First-principles data

When Y₂BiSb (101̄4) in R3̄m, No. 166 (slab: large) is calculated with r²SCAN, the r²SCAN adsorption energy of H is 0.83 eV, the CO adsorption energy (r2SCAN) is -0.68 eV and the atomic hydrogen adsorption energy minus CO adsorption energy from the r²SCAN meta-GGA is 1.51 eV.
We ran r²SCAN on MoSi2-type Ti2Pd in I4/mmm and found that its electric field gradient V_zz at Ti is 1.94 ×10²¹ V/m², its Ti-site field-gradient asymmetry parameter is 0.00, its absolute value of the nuclear quadrupole coupling constant of titanium is 11.6 MHz and its highest nuclear quadrupole resonance frequency of titanium is 2.48 MHz.
When Tl₃SbO₇ in Cmcm, No. 63 is calculated with r²SCAN, the ρλ along the worst axis is 648 ×10⁻¹⁶ Ω m².
We ran r2SCAN+U shifted to the HSE06 gap on CsCo₂PaO₆ in Cmcm, No. 63 and found that its lowest photon energy with direct absorption coefficient α_dir ≥ 1 μm⁻¹ is 3.53 eV, its theoretical onset energy in excess of the band gap E_g is 0.09 eV, its lowest photon energy with direct absorption coefficient α_dir ≥ 10 μm⁻¹ is 3.85 eV, its absorption coefficient at 589 nm from direct transitions is 0.00 per μm and its ideal PCE at 0.5 μm absorber thickness (direct transitions only) is 1.2 %.